Calculated properties

1. IrTl2AsO8 in Cmmm: MACE-MPA-0 (machine-learned potential) cell volume V (Z = 2) 313.3 Å³
2. strontium lead sulfide Sr4PbS5 in I4/mmm: PET-MAD-S 1.6 (machine-learned potential) unit-cell volume (Z = 2) 549.1 Å³
3. In5AsSb4 in Cm: r2SCAN meta-GGA unit cell volume (20 atoms) 676.0 Å³
4. cadmium tin copper oxide CdSn2CuO4 in P4mm: DFT-LDA unit cell volume 112.8 Å³, number of atoms in the cell 8
5. ReSTe in P63mc: rev-vdW-DF2 unit-cell volume (6 atoms) 124.0 Å³
6. ThZr3Pt4 intermetallic in Cm: r2SCAN meta-GGA cell volume (Z = 2) 327.4 Å³
7. PtCu2Al in P4/mmm: BEEF-vdW volume of the conventional unit cell (4 atoms) 54.44 Å³, volume per atom 13.61 Å³
8. In2Mo3O12 in C2/c: r2SCAN meta-GGA cell volume V (68 atoms) 872.4 Å³
9. KN3 (potassium azide) in R-3m: r2SCAN meta-GGA cell volume (hexagonal axes, Z = 3) 244.8 Å³, volume per atom 20.40 Å³
10. KAlSiO4 in R3: r2SCAN meta-GGA cell volume (hexagonal axes, 21 atoms) 321.1 Å³, volume per atom 15.29 Å³
11. K3O(NO2) in Pmm2: r2SCAN+rVV10 volume of the unit cell (Z = 1) 135.0 Å³, volume per atom 19.28 Å³
12. Pd3In2 intermetallic in I4/mmm: r2SCAN meta-GGA unit cell volume 169.2 Å³, number of formula units Z 2